DFT results

formula	space group	case	theory	result
W$_2$TiCr$_2$N$_5$	P3m1	biaxial ε$_∥$ = +2%, (0001) plane	PBEsol	magnetic moment per atom 0.2 μB per atom
half-Heusler SnInLi	-	Sn-119 Mossbauer data	r2SCAN	Sn isomer shift δ (vs. CaSnO$_3$ or SnO$_2$) 1.99 mm/s; QS(Sn) 0.00 mm/s
Al$_2$SiTe	I$\bar{4}$2d	-	the study of doping limits (r²SCAN, against HSE06's band edges)	n-type doping limit below the CBM 0.06 eV; p-type doping limit above the VBM 0.49 eV
AlRu$_5$W$_2$	Amm2	-	HSE06	computed energy gap 0.0 eV
ordered Ga$_{0.75}$Al$_{0.25}$P$_{0.5}$Sb$_{0.5}$	R3m	lattice fixed to that of Ga$_3$AlAs$_2$Sb$_2$	r2SCAN	softest optical mode frequency at q = 0 (negative if unstable) 45.75 cm⁻¹
ordered Hf$_{0.5}$Ti$_{0.5}$O$_2$	I4$_1$md	free holes	r²SCAN + spin-orbit coupling	maximum S²σ/τ at room temperature 6.0 ×10¹⁰ W/(m K² s); maximum S²σ/τ at 600 K 16 ×10¹⁰ W/(m K² s); maximum S²σ/τ at 900 K 30 ×10¹⁰ W/(m K² s)
C$_6$H$_{14}$P$_4$O$_4$Te$_2$	P$\bar{1}$	biaxial ε$_∥$ = -1.2%, (001) plane	PET-MAD-S 1.6+D3(BJ) (machine-learned potential)	average volume per atom 13 Å3/atom
BaSrCa2P2O	I4mm	+0.5% uniaxial strain along [001]	r²SCAN+rVV10	computed energy gap 1.1 eV
Sm6RuO12	R-3	(21-31) surface	r2SCAN	specific surface energy 0.8 J/m^2
Ga3NP2	P63mc	-	r2SCAN	formation energy per atom -0.3 eV per atom
P4/mmm MnIr(110) on Pnma CuSbS2(001)	-	-	r²SCAN+rVV10	minimum distance across the interface d$_{min}$ 2.35 angstrom; dipole potential step across the interface -0.31 eV
Na$_2$HPO$_4$·H$_2$O	P$\bar{1}$	negative charge carriers (e⁻)	r²SCAN + spin-orbit coupling	maximum S²σ/τ at room temperature 3.0 ×10¹⁰ W/(m K² s); maximum S²σ/τ at 600 K 8.3 ×10¹⁰ W/(m K² s); maximum S²σ/τ at 900 K 15 ×10¹⁰ W/(m K² s)
Bi$_7$In$_6$Ba$_4$	Im$\bar{3}$m	-	r²SCAN+rVV10	second-order elastic constant C$_{11}$ 55.8 GPa; second-order elastic constant C$_{12}$ 27.4 GPa; second-order elastic constant C$_{44}$ 17.9 GPa
Ba$_3$B$_6$O$_{13}$H$_2$	Pc	-	r2SCAN	second-order elastic constant C$_{11}$ 196 GPa; second-order elastic constant C$_{12}$ 52.9 GPa; second-order elastic constant C$_{13}$ 53.0 GPa; second-order elastic constant C$_{22}$ 136 GPa; second-order elastic constant C$_{23}$ 49.4 GPa; second-order elastic constant C$_{33}$ 108 GPa
ZnSr$_3$Ba	Pm$\bar{3}$m	-	r2SCAN	shear modulus of elasticity 10.0 GPa; Young's modulus 24.4 GPa; Poisson's ratio (μ) 0.22; density ρ 3.00 g/cm³; bulk modulus 14.7 GPa; universal anisotropy index (5G_V/G$_R$ + K$_V$/K$_R$ − 6) 0.28
Al$_5$Ni$_6$Mn	Cmmm	-	r2SCAN	electric field gradient (EFG) V$_{zz}$ at manganese nuclei -0.34 ×10²¹ V/m²; η of the EFG at Mn 0.48; magnitude of the Mn quadrupole coupling constant 2.69 MHz; position of the highest-frequency peak in the manganese NQR spectrum 0.774 MHz